[r2SCAN with HSE06's shift] Te-Ge-Sb glass (10 at.% Ge and 8 at.% Sb, balance Te) (remark: a learned potential made the glass): refractive index n at λ = 1550 nm = 4.788
[r2SCAN with HSE06's shift] amorphous Ge34Si31Se35 (remark: a learned potential made the glass): refractive index n at λ = 1550 nm = 3.301
[r2SCAN with HSE06's shift] amorphous Sb22Ge20Se58 (remark: a learned potential made the glass): refractive index n at λ = 1550 nm = 3.167
[r2SCAN with HSE06's shift] Ge-Se-As glass (33 at.% Se and 17 at.% As, balance Ge) (remark: a learned potential made the glass): refractive index n at λ = 1550 nm = 4.167
[r2SCAN with HSE06's shift] Se-S-As glass (31 at.% S and 13 at.% As, balance Se) (remark: a learned potential made the glass): refractive index n at λ = 1550 nm = 2.490
[r2SCAN with HSE06's shift] amorphous Sb19Ge12Se69 (remark: a learned potential made the glass): refractive index n at λ = 1550 nm = 2.896